Simulation summary

With r²SCAN, we obtain for monoclinic Nd8Ti8O19Se9 [No. 6] a volume of the unit cell of 748.9 Å³ and a number of atoms in the cell of 44.